Q: What does DFT-LDA give for CuPS2Ta2 in P63mc?
A: The net moment is 0.00 μB/formula unit.

Task: estimate the r2SCAN+rVV10 result for barium iodate in C2/c.
Answer: net moment per formula unit 0.00 μB